Computed values

## Ba₄OF₆ (P4₂/nmc)
r2SCAN results
electrons per atom (filled shells, Ba 5p): 5.9
band centre from the valence band top (filled shells, Ba 5p): -10.64 eV
electrons per atom (filled shells, O 2p): 5.5
band centre from the valence band top (filled shells, O 2p): -0.07 eV
electrons per atom (filled shells, F 2p): 5.8
band centre from the valence band top (filled shells, F 2p): -3.32 eV